Computed values

crystal, space group, system, functional, result
HfTi2Ni2Pd2As4, Pm, mobile holes (h⁺), HSE06+SOC, maximum PF/τ at room temperature 5.8 ×10¹⁰ W/(m K² s); maximum PF/τ at 600 K 8.8 ×10¹⁰ W/(m K² s); maximum PF/τ at 900 K 7.5 ×10¹⁰ W/(m K² s)
K2TaI2Br4, P-1, -, r2SCAN+rVV10, effective mass of electrons at an angle of 7° to [111] 1.1 m_e; effective mass of electrons at an angle of 18° to the crystallographic c axis 3.9 m_e; effective mass of electrons at an angle of 13° to [1−10] 18 m_e